Simulation summary

Cr2Pt9In in P4/mmm was studied in r2SCAN, where its Bader volume averaged over Cr sites equals 9.5 Å3, its Bader volume averaged over Pt sites equals 16.9 Å3 and its Bader volume averaged over In sites equals 12.7 Å3.